Computed values

ZrHf₄C₅ [I4/m] by r²SCAN+rVV10 -> magnetic moment 0.00 μB per formula unit
RuPoBr₆ [R3̄m] by r²SCAN+rVV10 -> magnetic moment 0.00 μB per formula unit
Mn₂Cu₂AsSb [P4mm] by PBE (remark: not the ground state) -> magnetic moment 7.16 μB per formula unit
SnHgLi₂Se₄ [Pmn2₁] by r²SCAN+rVV10 -> magnetic moment 0.00 μB per formula unit
PbCoTc2O8 [C2/m] by r²SCAN+U -> magnetic moment 1.00 μB per formula unit
Mn5Cu [Cmmm] by PBEsol (remark: doubtful; another spin order may be lower) -> magnetic moment 1.02 μB per formula unit
NiPtCoFe [Pmmm] by revPBE -> magnetic moment 5.77 μB per formula unit
Bi2FeInO6 [R3] by r²SCAN+U -> magnetic moment 0.00 μB per formula unit